1. K2Ta3Cl9 (space group C2/m): derived from G0W0@HSE06 G₀W₀ quasiparticle gap opening relative to HSE06 1.13 eV